Computed values

Q: What does DFT (r2SCAN) give for the Nb-Co-Au compound NbCoAu in I4mm, #107?
A: The volume of the unit cell is 91.98 Å³ and the number of atoms in the cell is 6.

Q: What does AM05 give for CsLiSO in P3m1?
A: The unit cell volume is 204.6 Å³ and the number of atoms in the cell is 8.

Task: estimate the DFT (r2SCAN) result for the Gd-Pd-Bi compound Gd5Pd2Bi in I4/mcm, #140.
Answer: cell volume V (32 atoms) 867.5 Å³

Task: estimate the MACE-MPA-0 (machine-learned potential) result for the Mg-W-Pd compound Mg3WPd12 in P4/mmm, #123.
Answer: unit cell volume (16 atoms) 251.0 Å³

Q: What does DFT (r2SCAN) give for AlReO4 (aluminum rhenium oxide) in I41md, #109?
A: The unit cell volume (Z = 4) is 238.6 Å³ and the volume per atom is 9.940 Å³.

Task: estimate the DFT (r2SCAN) result for the Nb-Ru-Zn compound Nb2RuZn3 in P63/mmc, #194.
Answer: unit cell volume 178.9 Å³ and number of formula units Z 2

Q: What does r²SCAN+D3(BJ)-ATM give for NbWTi2O8 in Cm?
A: The volume of the conventional unit cell (24 atoms) is 280.1 Å³.

Task: estimate the MACE-MPA-0+D3(BJ) (machine-learned potential) result for vacancy-ordered double perovskite rubidium hexabromotellurate(IV) in Fm-3m, #225.
Answer: volume of the conventional unit cell 1267 Å³, number of atoms in the cell 36 and volume per atom 35.19 Å³

Task: estimate the SevenNet-l3i5 (machine-learned potential) result for the Ru-Co compound Ru2Co in P-3m1, #164.
Answer: conventional cell volume (Z = 2) 79.67 Å³ and volume per atom 13.28 Å³

Task: estimate the DFT (r2SCAN) result for the Ta-Zn compound TaZn in R-3m, #166.
Answer: unit cell volume (hexagonal axes) 1210 Å³, number of formula units Z 39 and volume per atom 15.51 Å³

Q: What does DFT (r2SCAN) give for Cd2SSe in Cccm?
A: The volume of the conventional unit cell is 693.9 Å³ and the number of formula units Z is 8.

Q: What does DFT-PBEsol give for the Zn-In compound ZnIn2 in Fm-3m, #225?
A: The unit-cell volume (12 atoms) is 275.1 Å³.